Computed values

CoNi3Si4 [R3, no. 146] / DFT-PBE / unit cell volume (hexagonal axes) 270.8 Å³ / number of atoms in the cell 24 / volume per atom 11.28 Å³
CuCrCl3Br [P1, no. 1] / PET-OMat-S (machine-learned potential) (remark: not the ground state) / unit cell volume 172.0 Å³ / number of formula units Z 1
Ti3Sn [Pmmn, no. 59] / DFT-PBEsol / unit cell volume (Z = 2) 138.8 Å³
Sn3STe5 [P3m1, no. 156] / BEEF-vdW / unit cell volume (Z = 1) 280.4 Å³
KMg2ScSe2S2 [P-3m1] / DFT (r2SCAN) / unit cell volume (8 atoms) 197.5 Å³
YAgTe2 [P3m1, no. 156] / r²SCAN+rVV10 / unit cell volume 125.8 Å³ / number of formula units Z 1 / volume per atom 31.45 Å³
CaYAgIn [F-43m, no. 216] / DFT (r2SCAN) / unit cell volume 412.9 Å³ / number of formula units Z 4
CdTiO3 [R3c, no. 161] / DFT-PBE / unit cell volume (hexagonal axes, Z = 6) 351.6 Å³ / volume per atom 11.72 Å³
CdHgV2O7 [C2] / DFT (LDA) / unit cell volume 298.7 Å³ / number of formula units Z 2 / volume per atom 13.58 Å³
Zr4NbN5 [R-3m, no. 166] / rev-vdW-DF2 / unit cell volume (hexagonal axes) 356.3 Å³ / number of atoms in the cell 30
YCu [P63/mmc, no. 194] / hybrid DFT (HSE06) / unit cell volume (4 atoms) 92.54 Å³
Cs2PdS2 [Cmc21, no. 36] / hybrid DFT (HSE06) / unit cell volume (20 atoms) 606.1 Å³
CsGeCl3 [R3m, no. 160] / PET-OMat-S (machine-learned potential) / unit cell volume (hexagonal axes, 15 atoms) 511.3 Å³
SrLaAgSe3 [Cmcm] / MACE-MPA-0 (machine-learned potential) / unit cell volume (24 atoms) 675.8 Å³ / volume per atom 28.16 Å³
BiScO3 [R3c, no. 161] / hybrid DFT (HSE06) / unit cell volume (hexagonal axes, 30 atoms) 418.2 Å³
Nd63W [Fm-3m, no. 225] / DFT (r2SCAN) / unit cell volume (256 atoms) 8922 Å³
MgAg2GeS4 [I-4, no. 82] / DFT (r2SCAN) / unit cell volume (Z = 2) 356.8 Å³
Mg6GaGe2 [P-62m, no. 189] / DFT (r2SCAN) / unit cell volume (9 atoms) 179.5 Å³
Mg2CdO3 [P-3m1, no. 164] / DFT-PBEsol / unit cell volume (6 atoms) 63.42 Å³ / volume per atom 10.57 Å³
Cs8K8Pb15RuCl48 [P-1] / r²SCAN+rVV10 / unit cell volume 2562 Å³ / number of atoms in the cell 80 / volume per atom 32.03 Å³
ThIrPt2 [P4/mmm, no. 123] / DFT (r2SCAN) / unit cell volume 73.20 Å³ / number of formula units Z 1 / volume per atom 18.30 Å³
Ba2Fe2O5 [Imma, no. 74] / DFT (r2SCAN) / unit cell volume (Z = 4) 524.9 Å³ / volume per atom 14.58 Å³
ordered Ta0.25Nb0.75Au2 [Immm, no. 71] / DFT-PBEsol / unit cell volume 403.6 Å³ / number of atoms in the cell 24
RuVO4 [Cmmm, no. 65] / SevenNet-0 (machine-learned potential) (remark: doubtful: it relaxed to a cell whose proportions differ from the given one's by over 8%) / unit cell volume (Z = 2) 126.9 Å³ / volume per atom 10.57 Å³